| compound | space group | system | theory | theoretical energy gap [eV] |
|---|---|---|---|---|
| MoZrN2(0 1 0) | Pnma | slab thickness = 6.1 Å | r2SCAN | 0.00 |
| Mo3N2 | Fddd | - | HSE06 | 0.00 |
| PuNp2Rb3Se6 | C2/m | - | HSE06 | 1.70 |
| PuTlSbO6 | Cm | - | HSE06 | 2.01 |